Simulation summary

We ran DFT-PBEsol on ZrAgSi (space group #187) and found that its bulk resistivity × MFP, directional mean is 21.85 10⁻¹⁶ Ω m², its (ρλ)_ab is 30.67 10⁻¹⁶ Ω m², its c-axis resistivity–mean free path product is 13.87 10⁻¹⁶ Ω m², its ν_VRH is 0.307, its longitudinal sound velocity vl (polycrystalline) is 5.532 km/s and its S-wave velocity of the polycrystalline material is 2.921 km/s. When Zr₂CSn (space group #166) is calculated with DFT-PBEsol, the bulk resistivity × MFP, directional mean is 12.73 10⁻¹⁶ Ω m², the (ρλ)_ab is 10.26 10⁻¹⁶ Ω m², the c-axis resistivity–mean free path product is 24.60 10⁻¹⁶ Ω m², the ν_VRH is 0.290, the longitudinal sound velocity vl (polycrystalline) is 5.367 km/s and the S-wave velocity of the polycrystalline material is 2.918 km/s.